Simulation summary

Crystal & Symmetry & Functional & Result \\
\hline
AlRh2Ni2NaRbSi3 & P4mm & r2SCAN+rVV10 & cell volume 181.7 Å³; number of formula units Z 1 \\
WN & Pm-3m & r²SCAN & unit cell volume (6 atoms) 68.94 Å³; volume per atom 11.49 Å³ \\